First-principles data

With r2SCAN, we obtain for Ba2CuPaO6 (Fm-3m) a unit-cell volume (40 atoms) of 582.4 Å³.
With PBEsol, we obtain for orthorhombic Cu2InPt3 (Cmmm, #65) a unit-cell volume of 347.7 Å³, a number of atoms in the cell of 24 and a volume per atom of 14.49 Å³.
With PET-OMat-S (machine-learned potential), we obtain for CuAu-ordered AlGaN2 a unit-cell volume of 44.76 Å³ and a number of formula units Z of 1.
With PET-OMAD-S (machine-learned potential), we obtain for Sn2Ge2SeS (P4mm) a unit-cell volume of 131.6 Å³, a number of atoms in the cell of 6 and a volume per atom of 21.94 Å³.
Calculations on Y3ScIn4O12 (Pm) with r2SCAN yield a unit-cell volume (Z = 1) of 254.0 Å³ and a volume per atom of 12.70 Å³.
Calculations on tetragonal H2KNaPd (P4/nmm, #129) with HSE06 yield a unit-cell volume of 179.4 Å³ and a number of atoms in the cell of 10.
With MACE-MPA-0 (machine-learned potential), we obtain for CrZn2Te3 (Imm2) a unit-cell volume (12 atoms) of 367.7 Å³.
Calculations on cubic O3RbW (Pm-3m, #221) with r2SCAN+rVV10 yield a unit-cell volume (Z = 1) of 62.28 Å³.
Calculations on rhombohedral In2S5Zn2 (R3m, #160) with revTPSS yield a unit-cell volume (hexagonal axes) of 598.6 Å³ and a number of formula units Z of 3.
With r2SCAN+rVV10, we obtain for triclinic C16H16CdN6O8 (P-1, #2) a unit-cell volume (Z = 1) of 428.2 Å³.
Calculations on trigonal AlAs2Ga3N2 (P3m1, #156) with r2SCAN yield a unit-cell volume (8 atoms) of 133.5 Å³.
With LDA, we obtain for monoclinic Cu2GeHgSe3Te (Cm, #8) a unit-cell volume (16 atoms) of 386.1 Å³.
With HISS, we obtain for tetragonal Cd3FeIr2 (P4/mmm, #123) (remark: not the ground state) a unit-cell volume (Z = 1) of 99.53 Å³.
With r2SCAN+rVV10, we obtain for monoclinic Ru2V3 (C2/m, #12) a unit-cell volume (Z = 2) of 131.4 Å³.
Calculations on β-YF3-type F3Lu with r2SCAN yield a unit-cell volume of 185.6 Å³ and a number of atoms in the cell of 16.
With PBE, we obtain for rhombohedral AlGa6P7 (R3m, #160) a unit-cell volume (hexagonal axes, Z = 3) of 875.6 Å³.
With PBEsol, we obtain for hexagonal As2Cs5K (P-6m2, #187) a unit-cell volume of 355.8 Å³ and a number of formula units Z of 1.
With r2SCAN+U, we obtain for tetragonal K2NiO2 (I4/mmm, #139) a unit-cell volume of 196.7 Å³ and a number of formula units Z of 2.
With r2SCAN, we obtain for tetragonal CuIn8 (I4/mmm, #139) a unit-cell volume (Z = 2) of 434.2 Å³.
With r2SCAN, we obtain for W2CuAl5 (P-4m2) a unit-cell volume of 115.2 Å³ and a number of formula units Z of 1.
With EAM (force field), we obtain for L12 FePt3 (Pm-3m, #221) a unit-cell volume (4 atoms) of 55.68 Å³.
Calculations on trigonal Na2O3S (P-3, #147) with MACE-MPA-0 (a learned potential that was trained on PBE), at its own relaxed structure and not DFT's yield a unit-cell volume (Z = 2) of 168.7 Å³.
With MACE-MPA-0 (machine-learned potential), we obtain for cubic Hf3O8Sn (Pm-3m, #221) a unit-cell volume (12 atoms) of 131.9 Å³.
Calculations on orthorhombic BiCsLi4RbSb (Pmm2, #25) with HSE06 yield a unit-cell volume of 252.9 Å³ and a number of atoms in the cell of 8.
Calculations on monoclinic Al3As4BGa2Sb2 (Cm, #8) with PBEsol yield a unit-cell volume (24 atoms) of 555.4 Å³ and a volume per atom of 23.14 Å³.
Calculations on rhombohedral Bi2CsO12Rb2Ta3 (R-3m, #166) with r2SCAN yield a unit-cell volume (hexagonal axes, 60 atoms) of 1183 Å³ and a volume per atom of 19.71 Å³.
Calculations on tetragonal ClMgN3Zr2 (P4/mmm, #123) with BLYP yield a unit-cell volume (Z = 1) of 101.2 Å³.
With PBEsol, we obtain for hexacelsian (Al2BaO8Si2) (P-3, #147) a unit-cell volume (Z = 1) of 189.5 Å³.
Calculations on trigonal CoNi3Pt2 (P3m1, #156) with PBEsol yield a unit-cell volume of 73.94 Å³ and a number of atoms in the cell of 6.
With PBEsol, we obtain for orthorhombic O4PdRh (Pmmm, #47) a unit-cell volume (12 atoms) of 125.2 Å³.
With PBEsol, we obtain for orthorhombic ordered PdGe0.5Si0.5 (Pmc2_1, #26) a unit-cell volume (8 atoms) of 121.5 Å³.
Calculations on zinc-blende MgTe with rev-vdW-DF2 yield a unit-cell volume of 271.6 Å³, a number of atoms in the cell of 8 and a volume per atom of 33.95 Å³.